DFT results

compound  symmetry  method  result  measured
C7H7IO2  P21  r²SCAN+rVV10 shifted to the HSE06 gap  static refractive index n(0) 1.84; optical permittivity ε_opt 3.38; refractive index n (λ = 589 nm) 1.90; birefringence Δn at long wavelengths 0.228; birefringence at 589 nm 0.282; νd 16  -
Li2Bi(CO3)(PO4)  P21  r²SCAN shifted to the HSE06 gap  static refractive index n(0) 1.77; optical permittivity ε_opt 3.12; refractive index n (λ = 589 nm) 1.80; birefringence Δn at long wavelengths 0.096; birefringence at 589 nm 0.104; νd 34  -
C10H16O2  P21  r²SCAN+rVV10 shifted to the HSE06 gap  static refractive index n(0) 1.64; optical permittivity ε_opt 2.69; refractive index n (λ = 589 nm) 1.66; birefringence Δn at long wavelengths 0.086; birefringence at 589 nm 0.097; νd 51  -
PbCdF4  P4/mmm  r²SCAN shifted to the HSE06 gap  static refractive index n(0) 1.73; optical permittivity ε_opt 3.00; refractive index n (λ = 589 nm) 1.76; birefringence Δn at long wavelengths 0.011; birefringence at 589 nm 0.011; νd 39  -
VOBr  Pmmn  r²SCAN+U+rVV10 shifted to the HSE06 gap  static refractive index n(0) 2.07; optical permittivity ε_opt 4.28; refractive index n (λ = 589 nm) 2.14; birefringence Δn at long wavelengths 0.137; birefringence at 589 nm 0.149; νd 18  -
MgNiO2  P4/mmm  r²SCAN+U shifted to the HSE06 gap  static refractive index n(0) 1.96; optical permittivity ε_opt 3.84; refractive index n (λ = 589 nm) 2.00; birefringence Δn at long wavelengths 0.008; birefringence at 589 nm 0.008; νd 30  -
Rb2Sr(SeO4)2  R-3m  r²SCAN shifted to the HSE06 gap  static refractive index n(0) 1.67; optical permittivity ε_opt 2.78; refractive index n (λ = 589 nm) 1.68; birefringence Δn at long wavelengths 0.001; birefringence at 589 nm 0.001; νd 61  -
C18H12CuN6S4  P-1  r²SCAN+rVV10 shifted to the HSE06 gap  static refractive index n(0) 1.97; optical permittivity ε_opt 3.89; refractive index n (λ = 589 nm) 2.00; birefringence Δn at long wavelengths 0.404; birefringence at 589 nm 0.690; optical absorption edge at 1 μm⁻¹ (direct transitions only) 2.05 eV  -
NaGaSi2O6  C2/c  r²SCAN shifted to the HSE06 gap  static refractive index n(0) 1.66; optical permittivity ε_opt 2.75; refractive index n (λ = 589 nm) 1.67; birefringence Δn at long wavelengths 0.009; birefringence at 589 nm 0.009; νd 76  -
NiFe3V2(PO4)6  P1  r²SCAN+U shifted to the HSE06 gap  static refractive index n(0) 1.95; optical permittivity ε_opt 3.81; refractive index n (λ = 589 nm) 2.06; birefringence Δn at long wavelengths 0.063; birefringence at 589 nm 0.217; optical absorption edge at 1 μm⁻¹ (direct transitions only) 1.86 eV  -
Li4CeSm3S8  R-3m  r²SCAN shifted to the HSE06 gap  static refractive index n(0) 2.17; optical permittivity ε_opt 4.71; refractive index n (λ = 589 nm) 2.24; birefringence Δn at long wavelengths 0.087; birefringence at 589 nm 0.101; optical absorption edge at 1 μm⁻¹ (direct transitions only) 2.96 eV  -
Pb3O4  Pbam  r²SCAN shifted to the HSE06 gap  static refractive index n(0) 2.38; optical permittivity ε_opt 5.68; refractive index n (λ = 589 nm) 2.55; birefringence Δn at long wavelengths 0.116; birefringence at 589 nm 0.122; optical absorption edge at 1 μm⁻¹ (direct transitions only) 2.59 eV  Pb3O4 (P42/mbc): refractive index = 2.4 (pigment, visible light); Pb3O4 (tetragonal, P42/mbc): size of the birefringence = 0.01 (at 589 nm)